Computed values

[PET-OMat-S (machine-learned potential)] Sc2Zr3Ni2 (C2/m): G_Hill = 26.52 GPa, VRH-averaged elastic modulus E = 72.13 GPa, polycrystalline Poisson's ratio ν (Hill average) = 0.360, polycrystalline P-wave velocity = 4.584 km s⁻¹, polycrystalline shear wave velocity = 2.145 km s⁻¹, elastic-constant Debye temperature TD = 265.8 K
[hybrid DFT (HSE06)] orthorhombic LaAgO₃ (Ama2), at the lattice parameters of LaCuO₃: min. optical phonon freq. at Γ (imag. as negative) = 108.8 cm⁻¹
[DFT (r2SCAN)] monoclinic RhAsP (P2₁): avg. Bader vol. (Rh) = 15.4 Å3, avg. Bader vol. (As) = 17.4 Å3, avg. Bader vol. (P) = 16.0 Å3
[DFT (r2SCAN)] monoclinic SnAs₂O₄ (P2₁/c): energy spacing of the two uppermost valence bands = 0.24 eV
[derived from HSE06, and from the study of self-trapping (r2SCAN, with the carrier's self-interaction removed), with any spin-orbit correction] triclinic Zn₈(NH₂)₃(OH)₂F₁₁ (P1): calculated band gap (including any spin-orbit correction) minus the self-trapped hole level depth = 2.71 eV
[r2SCANh] InAl3Sb2As2 (Cm), -1.6% biaxial strain in the (010) plane: calculated min. direct gap = 0.849 eV
[PET-OMat-S (machine-learned potential)] In4AlPAs4 (R3m), -3% uniaxial strain along [11-20]: ΔE vs. the undeformed cell = 6.138 meV per atom, uniaxial stress σ (positive in tension) = -2.386 GPa
[r2SCAN+rVV10 with HSE06 band edges] cubic Ca₃AsCl₃ (Pm-3m), Dy_Ca, Δμ at the growth limit of lowest defect ΔHf (remark: further charges may be stable): formation energy E_f of the defect with charge +1 for a Fermi level at the top of the valence band = -1.03 eV, formation energy E_f of the defect with charge -1 for a Fermi level at the top of the valence band = 3.91 eV
[DFT (r2SCAN)] rhombohedral Mg₃MoH₆ (R-3): m* of holes parallel to the (001) plane = 16 m_0, effective hole mass along the crystallographic c axis = 0.32 m_0
[hybrid DFT (HSE06)] hexagonal RbNiBr₃ (P6₃/mmc): maximum absolute local magnetic moment on Ni (atomic-sphere integration) = 1.64 Bohr magnetons
[r2SCAN+rVV10 with HSE06 band edges] P63/mmc Ru(10-10) on P4/nmm SrTiN2(001) (remark: this method failed a lab check: a barrier's change between two metals on one substrate): Schottky barrier to the conduction band = 0.213 eV, Schottky barrier to the valence band = 1.70 eV
[r2SCAN + SOC] Ba2PdHfO6 (Fm-3m) (remark: The undoped crystal's own electrons and holes change the coefficient by 10 μV/K or more up to 10¹⁸ per cm³ at 900 K, and the second set's often at heavier doping and lower temperature too. Those values hang on the gap, and on giving electrons and holes the same relaxation time. r2SCAN usually makes a gap too narrow. HSE06 gives these bands a gap of 2.85 eV): intrinsic Seebeck coefficient at 900 K = -700 μV/K
[DFT (r2SCAN)] monoclinic HfTaNiP (P2₁/m): electric field gradient Vzz at Hf = 6.71 ×10²¹ V/m², EFG asymmetry (Hf) = 0.74, absolute value of the nuclear quadrupole coupling constant of hafnium = 547 MHz, highest nuclear quadrupole resonance frequency of hafnium = 110 MHz, electric field gradient Vzz at Ta = -8.01 ×10²¹ V/m², EFG asymmetry (Ta) = 0.32
[DFT (PBEsol)] cubic Sc₅AuS₈ (F-43m) (remark: without LO-TO splitting): maximum zone-center phonon frequency (no LO-TO splitting) = 386 cm⁻¹
[hybrid DFT (HSE06)] orthorhombic CaAgSb (Pnma), biaxial ε∥ = +1.5%, (001) plane: strong-absorption onset (α = 10 μm⁻¹) = 1.819 eV, reflectance at 589 nm = 40.27 %, real refractive index (589 nm) = 4.310, Im(ñ) at 589 nm = 0.814, real refractive index (193 nm) = 1.144, Im(ñ) at 193 nm = 1.752
[DFT (r2SCAN)] TiCr2 (Fd-3m), -1.5% biaxial strain in the (001) plane (remark: without LO-TO splitting): maximum zone-center phonon frequency (no LO-TO splitting) = 422 cm⁻¹
[HSE06+D3(BJ)] triclinic Se₄I₄Br₃Cl (P1): harmonic mean of the directional hole effective masses = 0.833 m_0, G_Hill = 4.92 GPa, VRH-averaged elastic modulus E = 12.80 GPa, maximum phonon frequency at Γ (simulation cell) = 287.8 cm⁻¹, enthalpy of mixing ΔH_mix from the P1 end members SeICl and SeIBr = 1.46 meV per atom, polycrystalline Poisson's ratio ν (Hill average) = 0.302
[hybrid DFT (HSE06)] triclinic V₅Ni (P-1): volume = 12.6 Å³ per atom
[r2SCAN+rVV10] triclinic C₃₂H₂₂CuN₈O₄S₄ (P1): copper site moment = 0.40 Bohr magnetons
[hybrid DFT (HSE06)] Mg2CdO3 (P-3m1), interstitial O: transition level ε(+1/0) measured from the VBM = 0.43 eV, donor ionization energy (+1/0) = 3.22 eV
[DFT (r2SCAN)] tetragonal Y₂PtIn (P4/mmm): ΔEf = -0.96 eV atom⁻¹
[r2SCAN+rVV10] monoclinic Sr₂GeAsP (P2₁/m): density of states at the Fermi level = 0.28 per eV per atom
[DFT (r2SCAN)] orthorhombic Mn₂RhCu (Pmm2) (remark: metallic, and in good metals electrons carry most of the heat): bulk modulus divided by modulus of rigidity = 2.29, vl = 5.03 km s⁻¹, shear-wave speed cs = 2.64 km s⁻¹, mean acoustic wave velocity = 2.95 km s⁻¹, T_Debye = 370 K, κL,min = 1.0 W/m·K
[DFT (r2SCAN)] orthorhombic Mo₃Pd₁₃ (Amm2), Hᵢ: interstitial hydrogen binding energy = -0.06 eV, volume occupied by a single inserted H atom = 2.5 Å3, Δμ_tot of the cell upon incorporation of a single H atom = 0.00 Bohr magnetons
[DFT (r2SCAN)] monoclinic YCu₂O₄ (C2/c), (11-1) slab, outermost layer O, subsurface YO, from the bulk band edges: surface electron affinity χ = 4.51 eV
[DFT (r2SCAN)] tetragonal YCu₄Au₈ (I4/mmm): Im ε_inter at ħω = 3 eV = 11, Im ε_inter at ħω = 5 eV = 4.9
[DFT (r2SCAN)] orthorhombic W₃C₂ (Pnma): net magnetic moment μ = 0.00 Bohr magnetons per atom
[r2SCAN shifted to the HSE06 gap] orthorhombic TlAsO₄ (Cmcm): refractive index in the long-wavelength limit = 1.96, ε_inf = 3.85, real refractive index (589 nm) = 2.03, long-wavelength refractive-index anisotropy = 0.077, Δn(589 nm) = 0.068, E_onset (direct absorption, α = 1/μm) = 3.13 eV
[r2SCAN+rVV10] tetragonal MgHgCd₂S₄ (I-42m), 300 K: force from third-order IFCs as % of that from second-order IFCs at classical thermal displacements = 24, percent 4-phonon contribution to τ⁻¹ of heat-carrying phonons = 34, percentage of κ_lat carried by phonon coherences = 5
[hybrid DFT (HSE06)] orthorhombic NbVRh₂Pt₂Zn₂ (C222): volume = 14.4 Å³ per atom
[r2SCAN+U] triclinic Nd₅Co₂O₁₂ (P1): total magnetic moment μ_tot excluding 4f electrons = 0.00 μB per formula unit
[r2SCAN+U] trigonal YCrSeO₆ (P-31c), 300 K: phononic part of the thermal conductivity = 13 W/m·K, lattice thermal conductivity without isotope scattering = 13 W/m·K, phonon thermal conductivity for a grain size of 100 nm = 8.3 W/m·K, lattice component of thermal diffusivity = 4.9 mm²/s, isochoric heat capacity Cv = 2.58 MJ/(m³ K), anharmonic phonon line width in % of frequency (heat-capacity-weighted average) = 0.82